{"formula": "naquite (FeSi)", "case": "(201) facet, ISPIN = 1", "xc": "DFT-PBEsol", "surface energy [J/m2]": 2.74}
{"formula": "Ga1 Ru2 W1(110) slab", "sg": "P4/mmm", "case": "4.2 Å thick", "xc": "PET-OMAD-S (machine-learned potential)", "surface energy [J/m2]": 2.24}